| Formula | Space group | System | Theory | Remark | Result |
|---|---|---|---|---|---|
| Ge1 O6 Sr1 Te1 | P-31c | - | r2SCAN meta-GGA | - | DOS effective mass m_d* of the conduction band 0.49 m0; effective density of states for electrons at T = 300 K 8.6e+18 cm^-3; energy separation between the two lowest conduction bands 0.55 eV; m_h 7.0 m0; effective hole mass for density of states calculations 18 m0; effective DOS N_v (T = 300 K) 1.9e+21 cm^-3 |
| Ge3 O8 Sn5 | P4mm | +0.75% (001) biaxial strain | r2SCAN+rVV10 | - | cell length a 3.741 angstrom; c 18.29 angstrom; mass per unit volume 6.094 g cm⁻³; average nearest-neighbor distance 2.151 angstrom; minimum first-shell distance around Sn 2.204 angstrom; longest Sn–X distance (X = first-shell neighbor) 2.210 angstrom |
| C3 Mn4 Ni3 Sc2 | C2/c | - | r2SCAN meta-GGA | - | average Bader charge of Sc 1.66 e; average Bader charge of Mn 0.79 e; average Bader charge of Ni -0.68 e; average Bader charge of C -1.48 e |
| Li1 O4 Rh1 Zr1 | Imma | - | r2SCAN meta-GGA | - | shortest Li–O bond length 1.95 angstrom; shortest Rh–O bond length 2.07 angstrom; shortest Zr–O bond length 2.11 angstrom |
| Cr1 F6 K2 Na1 | Fm-3m | - | r2SCAN+U | - | ⟨μ_spin(Cr)⟩ including induced moments 3 μ_B |
| SiB31P32 | R3m | - | r2SCAN+rVV10 | - | magnetic moment per atom 0.00 Bohr magnetons per atom |
| Ca3 Hf4 O12 Sr1 | Pm | point defect H_{i}, at the allowed chemical potentials that minimize its formation energy | r2SCAN with HSE06 band edges | - | E_f(q = +1, E_F = E_VBM) -2.06 eV; E_f(q = -1, E_F = E_VBM) 6.63 eV |
| Al1 C4 Ti8 | I4/m | - | r2SCAN meta-GGA | - | T_c using a Morel–Anderson pseudopotential μ* of 0.10 0.62 K; T_c using a Morel–Anderson pseudopotential μ* of 0.16 0.00 K |
| B1 C1 Ni1 Sc1 | P4/nmm | - | r2SCAN meta-GGA | - | EFG V_zz (Sc) 1.18 ×10²¹ V/m²; EFG asymmetry parameter η at the Sc site 0.00; Sc quadrupolar coupling constant C_Q (absolute value) 6.28 MHz; highest ν_NQR(Sc) 1.35 MHz; EFG V_zz (Ni) 4.96 ×10²¹ V/m²; EFG asymmetry parameter η at the Ni site 0.00 |
| Ca1 Fe1 Mn2 O10 Sr3 | I4mm | - | r2SCAN+U | - | ⟨V_Bader⟩(Sr) 15.5 Å3; ⟨V_Bader⟩(Ca) 11.6 Å3; ⟨V_Bader⟩(Mn) 6.5 Å3; ⟨V_Bader⟩(Fe) 6.5 Å3; ⟨V_Bader⟩(O) 12.2 Å3 |
| HgCdTeSe | Cc | - | r2SCAN+rVV10 | - | magnetic moment per atom 0.00 Bohr magnetons per atom |
| Cu (111) (Fm-3m)/CdF2 (111) (Fm-3m) stack | - | - | r2SCAN+rVV10 | this method failed a lab check: work of separation | work of separation (WoS) 0.800 J/m^2 |
| Ir5 Ta1 Ti6 | Immm | 193Ir Mössbauer spectrum | r2SCAN meta-GGA | - | average Mössbauer isomer shift (IS) referenced to iridium metal 1.39 mm/s |
| F2 O7 Si2 Sr4 | P21/c | - | r2SCAN meta-GGA | - | formation energy -3.48 eV per atom |
| Ag2 Cu2 Mg1 Sr1 | P-3m1 | - | PET-OMAD-S (machine-learned potential) | - | V/N 20.0 Å3/atom |
| 1T-hafnium diselenide | P-3m1 | electron carriers | r2SCAN + SOC | The undoped crystal's own electrons and holes change the coefficient by 10 μV/K or more up to 10¹⁸ per cm³ at 600 K and up to 10¹⁹ at 900 K, and the second set's often at heavier doping and lower temperature too. Those values hang on the gap, and on giving electrons and holes the same relaxation time. r2SCAN usually makes a gap too narrow. HSE06 gives these bands a gap of 0.96 eV | thermopower at 300 K for a doping level of 1e+18 cm⁻³ -574 μV K⁻¹; thermopower at 300 K for a doping level of 1e+19 cm⁻³ -377 μV K⁻¹; thermopower at 300 K for a doping level of 1e+20 cm⁻³ -193 μV K⁻¹; thermopower at 300 K for a doping level of 1e+21 cm⁻³ -73 μV K⁻¹ |
| Mg17Zn11Si | Cm | - | r2SCAN meta-GGA | - | average Bader charge of Mg 1.41 e; average Bader charge of Zn -1.99 e; average Bader charge of Si -2.11 e |
| S4 Sn3 Sr1 | Pm | - | r2SCAN+rVV10 | - | stiffness coefficient c11 63.9 GPa; stiffness coefficient c12 23.8 GPa; stiffness coefficient c13 20.3 GPa; stiffness coefficient c22 81.9 GPa; stiffness coefficient c23 39.0 GPa; stiffness coefficient c33 72.0 GPa |
| O8 Ru3 Ti1 | Immm | - | r2SCAN+DMFT at 600 K | - | magnetic-ion PDOS normalized to the total DOS at the poorer DMFT gap edge (0 when the gap is absent or determined by a wide band) 0.00 % |
| As2 Cs1 In1 Rb2 | Ibam | - | r2SCAN+rVV10 | - | EFG V_zz (Cs) -16.3 ×10²¹ V/m²; EFG asymmetry parameter η at the Cs site 0.22; Cs quadrupolar coupling constant C_Q (absolute value) 1.36 MHz; highest ν_NQR(Cs) 0.289 MHz; EFG V_zz (Rb) -6.78 ×10²¹ V/m²; EFG asymmetry parameter η at the Rb site 0.57 |
| C2 Sb1 Sn1 Zr4(11-20) | P-6m2 | film thickness 5.1 Å | r2SCAN meta-GGA | - | average nearest-neighbor distance 2.391 angstrom; film thickness t from the outermost nuclear positions 4.205 angstrom; minimum distance between any two atoms 2.164 angstrom |
| Al1 In1 S4 Zn1 | I-4 | - | r2SCAN meta-GGA | - | energy above the convex hull 9 meV atom⁻¹; cohesive energy per atom 3.76 eV per atom; mass per unit volume 3.55 g cm⁻³ |
| AlSb (001) contacted by W2B | - | - | r2SCAN meta-GGA | - | interfacial energy 1.76 J/m^2 |
| B5 I1 O9 Ra2 | Pnn2 | point defect Be_{B}, 4c site (0.18, 0.3, 0.5) | HSE06 hybrid DFT | further charges may be stable | (0/-) CTL above the VBM 0.61 eV; (0/-) CTL below the CBM 4.73 eV |